Simulation summary

We ran HSE06 on Zn3MoN4 in Pnma and found that its volume of the unit cell (32 atoms) is 402.9 Å³.

When hexagonal AuTi4C2Sb in P-6m2 is calculated with r2SCAN, the volume of the unit cell is 114.9 Å³, the number of formula units Z is 1 and the volume per atom is 14.37 Å³.

When Y2NiGe in P21/m is calculated with PBEsol, the volume of the unit cell (8 atoms) is 168.2 Å³.

When orthorhombic AlGa6AsSb6 in Imm2 is calculated with PET-MAD-S 1.6 (machine-learned potential), the volume of the unit cell is 783.9 Å³ and the number of formula units Z is 2.

We ran PET-MAD-S 1.6 (machine-learned potential) on tetragonal Cs4FrHBr4 in I4/m and found that its volume of the unit cell (20 atoms) is 936.6 Å³ and its volume per atom is 46.83 Å³.

When hexagonal InMnNb in P63/mmc is calculated with PBEsol, the volume of the unit cell is 99.60 Å³, the number of formula units Z is 2 and the volume per atom is 16.60 Å³.

We ran r2SCAN on Zn2SeS in P-4m2 and found that its volume of the unit cell is 84.44 Å³ and its number of atoms in the cell is 4.

We ran r²SCAN+rVV10 on orthorhombic In2Ba3N2 in Cmcm and found that its volume of the unit cell (28 atoms) is 813.4 Å³.

We ran optB86b-vdW on tetragonal AgNa2Br3 in P4/nmm and found that its volume of the unit cell (Z = 2) is 324.0 Å³.

We ran r2SCAN on MgRu in P21 and found that its volume of the unit cell (20 atoms) is 316.8 Å³.

We ran SevenNet-0+D3(BJ) (machine-learned potential) on tetragonal TiPbO3 and found that its volume of the unit cell (Z = 1) is 64.13 Å³ and its volume per atom is 12.83 Å³.

We ran r2SCAN on β-Ca2SiO4 in P21/c and found that its volume of the unit cell (Z = 4) is 343.3 Å³.

We ran EAM (force field) on trigonal Fe8MoW3 in P3m1 and found that its volume of the unit cell is 154.5 Å³ and its number of formula units Z is 1.

When hexagonal Al3Ni2Ce in P6/mmm is calculated with RPBE, the volume of the unit cell is 100.4 Å³ and the number of formula units Z is 1.

We ran PBEsol on orthorhombic Ag2Au3 in Immm and found that its volume of the unit cell is 168.2 Å³, its number of formula units Z is 2 and its volume per atom is 16.82 Å³.

When hexagonal SrNaCO3F in P-6m2 is calculated with SevenNet-l3i5 (machine-learned potential), the volume of the unit cell is 111.7 Å³ and the number of formula units Z is 1.